Nb4AlC3 (space group P63/mmc, #194) by r2SCAN+rVV10 => DFT (r2SCAN+rVV10) work of adhesion to the zinc (0001) surface 3.41 J m-2